Calculated properties

The neutral point defect Va_O in Mg2SiO4 (magnesium orthosilicate) in I-42d, No. 122 (56-atom simulation cell, with respect to the elemental phases) was studied in r2SCAN+D3(BJ)-ATM, where its energy of formation equals 6.47 eV.

Within GGA-PBEsol, intermetallic MnFe5Ni6 in Cmmm, No. 65 (remark: without LO-TO splitting) is found to have a top zone-centre optical mode of 304 cm^-1.

clinopyroxene CaGe2O6Zn(001) in C2/c, No. 15 (thickness t = 7.9 Å) was studied in DFT-LDA, where its E_vac − E_VBM equals 6.78 eV.

Within r2SCAN with HSE06 band edges, the point defect Zr_La in CuLa3S7Si in P6_3, No. 173 (remark: further charges may be stable) is found to have a (+/0) thermodynamic transition level above the valence band edge of 1.99 eV and a (+/0) thermodynamic transition level below the conduction band edge of 0.68 eV.

C16H18Cu3N2O18P4 in P-1 was studied in r2SCAN+rVV10, where its elastic stiffness constant C45 equals -6.3 GPa, its elastic stiffness constant C46 equals -6.2 GPa and its elastic stiffness constant C56 equals -1.5 GPa.

The point defect Si_i in ordered Ga1.5Al0.5O3 in P-1, No. 2 was studied in r2SCAN, against HSE06's band edges, where its EC − ED equals 0.40 eV and its ionization energy of the deepest defect level, measured from the nearer band edge equals 1.19 eV.

holmium silver telluride (HoAgTe2) in P-42_1m, No. 113 (absolute temperature 300 K) was studied in r2SCAN+rVV10, where its size of cubic forces relative to harmonic forces in per cent for classical thermal motion equals 23, its percentage share of four-phonon interactions in the scattering of heat-conducting phonons equals 13 and its percentage of κ_lat carried by phonon coherences equals 12.

Within r2SCAN meta-GGA, YCu5 in F-43m is found to have a Vzz(Y) of 0.00 ×10²¹ V/m².

Within r2SCAN meta-GGA, YAu2(SO4)4 in C2/m (at 300 K) is found to have a median heat-carrier speed in the least thermally conductive direction of 1.5 km s⁻¹ and a τ_median of heat carriers along the axis of smallest κ of 7.0 ps.

a-Y2O3–Sc2O3–ZrO2–HfO2 (54.3 mol% Y2O3, 18.1 mol% Sc2O3, 15.5 mol% ZrO2, 12.1 mol% HfO2) was studied in r2SCAN meta-GGA (remark: a learned potential made the glass), where its dielectric constant κ (static) equals 18.2.

Within r2SCAN+rVV10 shifted to the HSE06 gap, C2H14N2Nd2O16S4 in P2_1/c, No. 14 is found to have a real part of the refractive index at 589 nm with the electric field 17° off the a axis of 1.63, a refractive index for 589 nm light polarised parallel to the b-axis of 1.67 and a refractive index at 589 nm at 15° to the c axis of 1.70.

Within r2SCAN meta-GGA, Yb2Ru3RhSi4 in P-4m2 is found to have a formation enthalpy of -0.94 eV/atom.